DFT results

1. rhombohedral RhIr₃YCa (R3m): WC (remark: doubtful: it includes the strain energy of another functional's geometry) alloy formation enthalpy from the F4̄3m parent compounds CaYIr₄ and CaYRh₄ -8.295 meV per atom